Simulation summary

According to r²SCAN+U+rVV10, VPb₃Br₈ in R3̄m, no. 166 has a Weiss temperature of -2.6 K. At the r²SCAN+U level, MoRb₂OF₅ in I4mm, no. 107 shows a Weiss temperature of -0.51 K. At the r²SCAN+U level, schneiderhöhnite (Fe₄As₅O₁₃) shows a Weiss temperature of -185 K. At the r²SCAN+U level, YBi2MnO6 in P1 shows a Weiss temperature of 2.8 K. According to r²SCAN+U+rVV10, CsFeCl4 in Pnma has a Weiss temperature of -34 K. At the r2SCAN meta-GGA level, SrAgS₂O₈ in P1̄, no. 2 shows a Weiss temperature of -25 K. At the r²SCAN+U level, Ta₂CrO₅N in C2/m, no. 12 shows a Weiss temperature of -22 K. At the r2SCAN meta-GGA level, Fe₄ZnCu₃O₁₂ in Im3̄, no. 204 shows a Weiss temperature of -244 K. At the r2SCAN meta-GGA level, AuRhV₃ in I4mm, no. 107 (remark: The state that began with all its spins parallel has lost its moments, and lies 2.0 meV per spin above this order in r2SCAN, which is far less than parallel spins do in the model. So its spins don't follow the model, and none of these values can be relied on) shows a Weiss temperature of -273 K. According to r²SCAN+rVV10, CsHgRuCl6 in P312 has a Weiss temperature of -3.5 K. At the r²SCAN+U level, V₂Al₂O₇ in C2/c, no. 15 shows a Weiss temperature of 252 K. According to r²SCAN+U, NaFe₂HP₂O₈ in P1̄, no. 2 has a Weiss temperature of -17 K. At the r2SCAN meta-GGA level, FeBi₂TlO₆ in P2₁/c, no. 14 shows a Weiss temperature of -211 K. According to r²SCAN+U+rVV10, MnCd₅Br₁₂ in C2/m, no. 12 has a Weiss temperature of -2.2 K. At the r²SCAN+U level, Co₃Cs₂F₈ in C2/m, no. 12 shows a Weiss temperature of 3.6 K. According to r²SCAN+U, W₂MnKO₈ in C2/m, no. 12 has a Weiss temperature of -18 K.